* beta-AgI (space group P63mc, no. 186): PET-OMat-S (machine-learned potential) conventional cell volume 145.6 Å³, number of formula units Z 2
* trigonal WMoSe3Te (space group P3m1, no. 156): vdW-DF3-opt2 conventional cell volume 259.7 Å³, number of formula units Z 2
* tetragonal Mg2Ag9Ga (space group P4/mmm, no. 123): r²SCAN unit-cell volume (12 atoms) 207.4 Å³
* orthorhombic CuF2 (space group Cmce, no. 64): optB88-vdW (remark: not the ground state; doubtful) unit-cell volume (Z = 4) 141.5 Å³, volume per atom 11.80 Å³